We ran DFT-r2SCAN on BeV2O6 (I-42d) and found that its magnetic moment per formula unit is 0.00 μB.

When CoRu7W2 (#156) is calculated with OFR2 (remark: another spin order may be lower), the magnetic moment is 0.72 μB per formula unit.

We ran DFT-r2SCAN on Ga4Co4Fe4NbTa3 (#215) (remark: another spin order may be lower) and found that its net moment is 4.03 μB/formula unit.

When rock-salt europium selenide is calculated with r2SCAN0 (remark: in its own antiferromagnetic order), the total magnetic moment is 0.00 μB per formula unit.

When PbHgSr (#186) is calculated with DFT-r2SCAN, the total magnetic moment is 0.00 μB/formula unit.

We ran DFT-r2SCAN on RhAlBaO4 (#143) (remark: the magnetic order is undecided) and found that its total spin moment per formula unit is 0.02 μB.

We ran DFT-r2SCAN on L10 CuNi (#123) and found that its net moment is 0.4 μB/formula unit.

We ran N12 on Ni6PdPt2Fe3 (#25) (remark: another spin order may be lower) and found that its magnetic moment is 13.23 μB/formula unit.

We ran DFT-r2SCAN on BiCoO4 (#74) and found that its total spin moment is 0.00 μB/formula unit.

We ran DFT-r2SCAN on Fe3MoZr2 (#166) and found that its net magnetic moment is 0.00 μB per formula unit.

We ran DFT-r2SCAN on Ti2Ca3O7 (#63) and found that its total magnetic moment per formula unit is 0.00 μB.

When HgGa2S2 (P-6m2) is calculated with DFT-r2SCAN, the magnetic moment per formula unit is 0.00 μB.

We ran SCAN on Heusler FeCo2Si and found that its magnetic moment is 5.99 μB/formula unit.

When Ti2N2ICl (#11) is calculated with DFT-r2SCAN, the total spin moment is 0.00 μB per formula unit.

When Cu5PtNi2Co4 (#25) is calculated with DFT (LDA) (remark: another spin order may be lower), the net moment is 7.72 μB per formula unit.

When La5Si3 (#193) is calculated with DFT-r2SCAN, the total spin moment is 2.44 μB per formula unit.